Calculated properties

We ran r²SCAN+rVV10 on non-crystalline Al0.65Si0.35OxNy (N/(N+O) = 0.48) (remark: a learned potential made the glass) and found that its S_vib(300 K) is 1.44 k_B per atom and its zero-point energy is 98.8 meV atom⁻¹.
When glassy Hf₀.₅₅Si₀.₃₄Al₀.₁₁Ox is calculated with r²SCAN+rVV10 (remark: a learned potential made the glass), the S_vib(300 K) is 2.12 k_B per atom and the zero-point energy is 82.3 meV atom⁻¹.
We ran r²SCAN+rVV10 on amorphous Si78B13Ca9 oxynitride with 71% N (remark: a learned potential made the glass) and found that its S_vib(300 K) is 1.38 k_B per atom and its zero-point energy is 110 meV atom⁻¹.
When amorphous B38N38H24 at 3.210 g/cm³ is calculated with r²SCAN+rVV10 (remark: a learned potential made the glass; the glass is under strong stress), the S_vib(300 K) is 0.433 k_B per atom and the zero-point energy is 204 meV atom⁻¹.
We ran DFT (r2SCAN) on amorphous W58Co27Ta15 (remark: a learned potential made the glass) and found that its S_vib(300 K) is 4.40 k_B per atom and its zero-point energy is 27.8 meV atom⁻¹.
We ran r²SCAN+rVV10 on amorphous Zn80Hf20 oxide (remark: a learned potential made the glass) and found that its S_vib(300 K) is 2.81 k_B per atom and its zero-point energy is 59.0 meV atom⁻¹.
When glassy Hf₀.₇₁Al₀.₂₉Ox is calculated with r²SCAN+rVV10 (remark: a learned potential made the glass), the S_vib(300 K) is 2.23 k_B per atom and the zero-point energy is 73.5 meV atom⁻¹.
We ran DFT (r2SCAN) on melt-quenched amorphous Mo₀.₅₅Ni₀.₃₄Co₀.₁₁ (remark: a learned potential made the glass; some cells are partly ordered) and found that its S_vib(300 K) is 3.88 k_B per atom and its zero-point energy is 32.9 meV atom⁻¹.
When amorphous Si84Mg16 oxynitride with 30% N is calculated with r²SCAN+rVV10 (remark: a learned potential made the glass), the S_vib(300 K) is 1.53 k_B per atom and the zero-point energy is 103 meV atom⁻¹.
When glassy hafnium scandium aluminum oxynitride (Hf₀.₆₇Sc₀.₂₈Al₀.₀₅O₀.₇₃₄N₀.₇₃₄) is calculated with r²SCAN+rVV10 (remark: a learned potential made the glass), the S_vib(300 K) is 2.39 k_B per atom and the zero-point energy is 68.7 meV atom⁻¹.
We ran r²SCAN+rVV10 on glassy Hf₀.₃₇La₀.₃₁Al₀.₂₅Si₀.₀₇Ox (remark: a learned potential made the glass) and found that its S_vib(300 K) is 2.42 k_B per atom and its zero-point energy is 70.4 meV atom⁻¹.
We ran r²SCAN+rVV10 on glassy Ge₀.₄₃Se₀.₄Te₀.₁₇ (remark: a learned potential made the glass) and found that its S_vib(300 K) is 5.00 k_B per atom and its zero-point energy is 25.3 meV atom⁻¹.
When glassy arsenic-selenium-sulfur (10 at.% As, 60 at.% Se and 30 at.% S) is calculated with r²SCAN+rVV10 (remark: a learned potential made the glass), the S_vib(300 K) is 4.90 k_B per atom and the zero-point energy is 30.1 meV atom⁻¹.
When glassy hafnium silicon oxynitride (Hf₀.₇₄Si₀.₂₆O₁.₆₈₇N₀.₂₀₉) is calculated with r²SCAN+rVV10 (remark: a learned potential made the glass), the S_vib(300 K) is 2.26 k_B per atom and the zero-point energy is 77.2 meV atom⁻¹.
When glassy Si₀.₅₈B₀.₂₄Ge₀.₁₈Ox is calculated with r²SCAN+rVV10 (remark: a learned potential made the glass; the cells have voids), the S_vib(300 K) is 1.79 k_B per atom and the zero-point energy is 106 meV atom⁻¹.
When glassy Si₀.₆₄Zn₀.₂₄Ti₀.₁₂Ox is calculated with r²SCAN+rVV10 (remark: a learned potential made the glass), the S_vib(300 K) is 2.00 k_B per atom and the zero-point energy is 92.5 meV atom⁻¹.
We ran r²SCAN+rVV10 on glassy Si₀.₉₁La₀.₀₉Ox (remark: a learned potential made the glass; the cells have voids) and found that its S_vib(300 K) is 1.80 k_B per atom and its zero-point energy is 101 meV atom⁻¹.
We ran r²SCAN+rVV10 on glassy SiZrOx (Si:Zr = 94:6) (remark: a learned potential made the glass) and found that its S_vib(300 K) is 1.73 k_B per atom and its zero-point energy is 103 meV atom⁻¹.
We ran r²SCAN+rVV10 on glassy Te₀.₆₄Ge₀.₂₈Sn₀.₀₈ (remark: a learned potential made the glass) and found that its S_vib(300 K) is 5.77 k_B per atom and its zero-point energy is 19.1 meV atom⁻¹.
We ran r²SCAN+rVV10 on glassy aluminum silicon hafnium oxynitride (Al₀.₄₂Si₀.₃₆Hf₀.₂₂O₁.₂₈N₀.₃₄) (remark: a learned potential made the glass) and found that its S_vib(300 K) is 1.76 k_B per atom and its zero-point energy is 91.8 meV atom⁻¹.
We ran r²SCAN+rVV10 on amorphous B44Si39Ge17 oxide (remark: a learned potential made the glass; the cells have voids) and found that its S_vib(300 K) is 1.80 k_B per atom and its zero-point energy is 111 meV atom⁻¹.
When glassy Si₀.₅₁Ge₀.₂₅Sr₀.₂₄Ox is calculated with r²SCAN+rVV10 (remark: a learned potential made the glass), the S_vib(300 K) is 2.14 k_B per atom and the zero-point energy is 87.4 meV atom⁻¹.
We ran r²SCAN+rVV10 on glassy Si₀.₈₁Al₀.₁₂B₀.₀₇Ox (remark: a learned potential made the glass; the cells have voids) and found that its S_vib(300 K) is 1.71 k_B per atom and its zero-point energy is 105 meV atom⁻¹.
When glassy Se₀.₆₁As₀.₂₅Sb₀.₁₄ is calculated with r²SCAN+rVV10 (remark: a learned potential made the glass), the S_vib(300 K) is 5.20 k_B per atom and the zero-point energy is 24.6 meV atom⁻¹.
When amorphous Ge21Se68Te11 is calculated with r²SCAN+rVV10 (remark: a learned potential made the glass), the S_vib(300 K) is 5.08 k_B per atom and the zero-point energy is 26.4 meV atom⁻¹.
We ran DFT (r2SCAN) on amorphous Fe56B35P9 (remark: a learned potential made the glass) and found that its S_vib(300 K) is 2.57 k_B per atom and its zero-point energy is 61.8 meV atom⁻¹.
We ran r²SCAN+rVV10 on glassy indium zinc tin oxide (Zn/(In+Zn+Sn) = 0.3, Sn/(In+Zn+Sn) = 0.09) (remark: a learned potential made the glass) and found that its S_vib(300 K) is 2.72 k_B per atom and its zero-point energy is 59.7 meV atom⁻¹.
When amorphous Ta80Ge20 oxide is calculated with r²SCAN+rVV10 (remark: a learned potential made the glass), the S_vib(300 K) is 2.42 k_B per atom and the zero-point energy is 73.2 meV atom⁻¹.
When glassy Si₀.₅₄Al₀.₄₆Ox is calculated with r²SCAN+rVV10 (remark: a learned potential made the glass), the S_vib(300 K) is 1.67 k_B per atom and the zero-point energy is 98.7 meV atom⁻¹.
When glassy Mg₀.₃₆Al₀.₃₃Si₀.₃₁Ox is calculated with r²SCAN+rVV10 (remark: a learned potential made the glass), the S_vib(300 K) is 1.73 k_B per atom and the zero-point energy is 90.7 meV atom⁻¹.
We ran r²SCAN+rVV10 on glassy Si₀.₆₉P₀.₂₁Al₀.₁Ox (remark: a learned potential made the glass) and found that its S_vib(300 K) is 1.72 k_B per atom and its zero-point energy is 104 meV atom⁻¹.
We ran r²SCAN+rVV10 on glassy TiZrOx (Ti:Zr = 71:29) (remark: a learned potential made the glass) and found that its S_vib(300 K) is 2.08 k_B per atom and its zero-point energy is 73.3 meV atom⁻¹.